{"compound": "Na2O4Te", "space_group": "Pbcn, no. 60", "method": "r²SCAN", "ΔE_f [eV atom⁻¹]": -1.6, "lab value": "Na2O4Te (phase not stated): formation enthalpy -313 kcal/mol (298 K)"}
{"compound": "Rh5SbSc2", "space_group": "Pbam, no. 55", "method": "r²SCAN", "r.m.s. velocity on the Fermi surface [10⁵ m/s]": 3.13, "ω_p,a [eV]": 3.39, "plasma frequency ω_p along b [eV]": 2.50, "c-axis plasma frequency [eV]": 2.90}
{"compound": "cuprite (Cu2O)", "system": "complex formed by Mg replacing Cu and a Cu monovacancy (MgCu–VCu)", "method": "HSE", "E_bind for E_F = E_v + E_g/2 (isolated defects minus complex) [eV]": 2.27}
{"compound": "CrK2O4Sc", "space_group": "P2/m, no. 10", "method": "r2SCAN+U", "hole effective mass along the b axis [m_e]": 2.8, "effective mass of holes in the a direction [m_e]": 12}
{"compound": "Ga2MgRh3", "space_group": "P-3m1, no. 164", "method": "r²SCAN", "small-sphere absorption in water over the 400–700 nm range [μm²/μm³]": 16, "small-sphere absorption in water over the 700–1350 nm range [μm²/μm³]": 6.4}
{"compound": "GdH6Rh", "space_group": "R-3m, no. 166", "method": "r²SCAN", "elastic constant C33 [GPa]": 129.0, "elastic constant C44 [GPa]": 39.93, "largest local magnetic moment (spin contribution) [μB]": 6.765, "ν_VRH": 0.246, "polycrystalline P-wave velocity [km s⁻¹]": 4.683, "polycrystalline transverse sound velocity [km s⁻¹]": 2.719}
{"compound": "Bi2Sr4Te", "space_group": "I-42d, no. 122", "system": "(100) surface plane", "method": "r²SCAN", "surface ionization energy [eV]": 3.8}
{"compound": "F6K2Re", "space_group": "P-3m1, no. 164", "method": "r²SCAN", "average volume of potassium atoms by Bader partitioning [Å^3]": 18.5, "average volume of rhenium atoms by Bader partitioning [Å^3]": 11.6, "average volume of fluorine atoms by Bader partitioning [Å^3]": 14.3}
{"compound": "Br2K2ORb2", "space_group": "I4/mmm, no. 139", "method": "BLYP+D3", "bulk modulus K [GPa]": 18}
{"compound": "Cs6PbCl8", "space_group": "R-3", "method": "r2SCAN+rVV10", "Cs 5p orbital occupancy per atom": 6.0, "mean energy of the filled cesium 5p states measured from the valence band edge [eV]": -6.55, "Pb 6s orbital occupancy per atom": 1.9, "mean energy of the filled lead 6s states measured from the valence band edge [eV]": -5.65, "Pb 6p orbital occupancy per atom": 1.3, "Cl 3p orbital occupancy per atom": 5.7}
{"compound": "Cs4PRb2Sb", "space_group": "P-6m2, no. 187", "method": "HSE", "CBM effective mass [m_e]": 0.19}
{"compound": "gamma′-O5V2", "system": "temperature: 900, bands: hse06, carriers: electrons, doping: 19", "method": "AMSET without the carriers' screening of phonons (r2SCAN's bands fitted to HSE06's, with spin-orbit coupling)", "POP share of the total electron scattering rate at 900 K (pure crystal) [%]": 99}
{"compound": "GaLaO6Te", "space_group": "P-31c, no. 163", "system": "(10-12) surface plane, terminated by 2 O over 2 O and GaTe, from the bulk band edges", "method": "r²SCAN", "CBM depth below vacuum [eV]": 3.5}
{"compound": "monoclinic GaTe", "space_group": "C2/m", "system": "N on Te's site, site 4i at 0.34 0 0.32, in the growth that favours it most", "method": "r2SCAN+rVV10 with HSE06 band edges", "defect formation energy of the 0 charge state for E_F at the valence band edge [eV]": 2.48, "defect formation energy of the -1 charge state for E_F at the valence band edge [eV]": 2.60}
{"compound": "AgHg2I6Pa", "space_group": "P-3m1, no. 164", "method": "r2SCAN+rVV10", "I NQCC (absolute value) [MHz]": 262, "highest ν_NQR(I) [MHz]": 71.9}
{"compound": "Ge4SeTe3", "space_group": "Cm", "system": "-1.2% biaxial strain in the (001) plane", "method": "HSE", "out-of-plane strain ε_⊥ for the (001) orientation [%]": 1.036}
{"compound": "Ga2Mg6Pd", "space_group": "P-62m, no. 189", "method": "r²SCAN", "elastic shear modulus [GPa]": 29.4, "Young modulus [GPa]": 74.9, "Poisson's ratio ν": 0.27, "ρ [g/cm^3]": 3.79, "modulus of hydrostatic compression [GPa]": 53.5, "universal anisotropy index A^U": 0.76}
{"compound": "Ca2Ge4MnPt3", "space_group": "P-4m2, no. 115", "method": "r²SCAN", "magnetization M [μ_B/atom]": 0.3}
{"compound": "Ba2O15P5Rb", "space_group": "Pc, no. 7", "method": "r²SCAN", "electric field gradient V_zz at Rb [×10²¹ V/m²]": 3.17, "rubidium electric field gradient (EFG) asymmetry parameter": 0.37, "Rb NQCC (absolute value) [MHz]": 10.2, "highest ν_NQR(Rb) [MHz]": 5.22}
{"compound": "Al2MgSe2Te2", "space_group": "P1, no. 1", "method": "r2SCAN+rVV10", "lattice vibrational free energy at 50 K [meV per atom]": 34, "lattice vibrational free energy at 100 K [meV per atom]": 29, "lattice vibrational free energy at 200 K [meV per atom]": 9, "lattice vibrational free energy at 298 K [meV per atom]": -22, "lattice vibrational free energy at 600 K [meV per atom]": -158, "lattice vibrational free energy at 1000 K [meV per atom]": -397}
{"compound": "Ag3TaTe4", "space_group": "P-43m, no. 215", "system": "(100) surface plane, terminated by a half-occupied layer of Ag over 2 Te, from the bulk band edges", "method": "HSE", "CBM depth below vacuum [eV]": 2.8}
{"compound": "Tl2Se", "space_group": "P-3m1", "method": "vdW-DF-cx", "softest optical mode frequency at q = 0 (negative if unstable) [cm-1]": 57.01}
{"compound": "LaAlMoO6", "space_group": "P312", "method": "r²SCAN", "remark": "without LO-TO splitting", "highest optical phonon frequency at Γ [cm-1]": 791}
{"compound": "Cl6LiRuTl2", "space_group": "P-3m1, no. 164", "method": "r2SCAN+rVV10", "magnetization M [μ_B/atom]": 0.0}